Calculated properties

monoclinic Cl₂HgO₂Sr₂ [#12]
functional: r2SCAN
conventional cell volume (14 atoms): 309.3 Å³

orthorhombic Ba₂In₄IrPd [#38]
functional: PET-MAD-S 1.6 (machine-learned potential)
conventional cell volume: 425.9 Å³
number of formula units Z: 2

C11H8ClN3O [P-1]
functional: r2SCAN+rVV10
conventional cell volume: 479.0 Å³
number of formula units Z: 2
volume per atom: 9.980 Å³

tetragonal Pb₃Se₄Sn [#123]
functional: PBEsol
conventional cell volume (8 atoms): 223.0 Å³

tetragonal HgLi₂O₂ [#139]
functional: HSE06
conventional cell volume: 141.5 Å³
number of formula units Z: 2

SnGe13 [I-4m2]
functional: PBEsol
conventional cell volume (Z = 2): 662.2 Å³
volume per atom: 23.65 Å³

trigonal GeS₂Se₂Sn [#156]
functional: rVV10
conventional cell volume (6 atoms): 141.9 Å³

Fe3Co3Pd4 [P3m1]
functional: HSE06
conventional cell volume: 137.1 Å³
number of formula units Z: 1